Calculated properties

| Crystal | Space group | Theory | Result |
|---|---|---|---|
| tetragonal YCuSn2 | #129 | r²SCAN | modulus of rigidity 37.6 GPa; Young's modulus 95.8 GPa; Poisson ratio (ν) 0.27; crystal density 7.22 g/cm³; K 69.0 GPa; A^U 0.26 |
| orthorhombic FePd4Ag | #47 | r²SCAN | net spin moment 0.70 μB/atom |